Computed values

compound, symmetry, system, method, remark, result
Ga3AlP2Sb2, "P3m1, no. 156", -, PET-OMat-S (machine-learned potential), -, "elastic constant C44 24.62 GPa; Poisson's ratio (Voigt–Reuss–Hill average) 0.271; hardness (Vickers, empirical estimate) 4.540 GPa; longitudinal wave speed cL in a polycrystal 4.654 km s⁻¹; vt (polycrystal) 2.607 km s⁻¹; Debye temperature from elastic constants 293.8 K"
BaRhIrSn2, "P4/nmm, no. 129", -, DFT (r2SCAN), -, elastic modulus c11 131 GPa; elastic modulus c12 78.0 GPa; elastic modulus c13 86.6 GPa; elastic modulus c33 129 GPa; elastic modulus c44 35.1 GPa; elastic modulus c66 15.7 GPa
BaNiNpO6, "C2, no. 5", -, r²SCAN+U, -, magnetic moment 0.0 μB per atom
SrCu3S3, R-3, -, DFT (r2SCAN), -, ΔHf -0.9 eV/atom
Rb4CuSi2O7, P-1, -, r²SCAN+U, -, energy above hull (E_hull) 0.0 meV atom⁻¹; mass density 3.68 g/cm3
Cs2PtH2, I4/mmm, -, DFT (r2SCAN), -, effective mass of electrons 0.41 m0
TiMo2RuN4, "P-3m1, no. 164", -, GAM, -, density of states within about 0.2 eV of the Fermi energy 0.726 states/eV per atom
WMnIr2, "Pmma, no. 51", -, DFT (r2SCAN), -, max. atomic moment 3.56 μB; saturation magnetization 0.00 T; magnitude of the spin polarisation P at the Fermi energy 0.00 %; ferromagnetic stabilization energy relative to the lowest competing magnetic order -200 meV per magnetic atom
a-O60Y40, -, "As_{Y}, mean over sites, Fermi level at the valence band's top, against black As and hcp Y", DFT (r2SCAN), the same calculation in HSE06 failed its lab check; a learned potential made the glass, formation energy in charge state +2 3.47 eV; formation energy in charge state +1 5.45 eV; formation energy in charge state 0 6.13 eV; formation energy in charge state -1 9.26 eV
Au2AgAl, I4/mmm, -, DFT (r2SCAN), -, interband ε2 at 3 eV 7.5; interband ε2 at 5 eV 4.5
MoN2, P63/mmc, -, DFT (r2SCAN), -, ΔHf -0.4 eV/atom
Sc6FeGe2, "P-62m, no. 189", -, DFT (r2SCAN), -, volume-normalised absorption cross-section of a small spherical particle in water over 400–700 nm 17 μm²/μm³; volume-normalised absorption cross-section of a small spherical particle in water over 700–1350 nm 5.5 μm²/μm³